monoclinic Ta2BeB (P21/m, #11), (012) surface | learned potential, on a structure that it relaxed and DFT didn't | CO adsorption energy E_ads by machine-learned force field (MLFF-optimised geometry, not re-optimised with DFT): -2.44 eV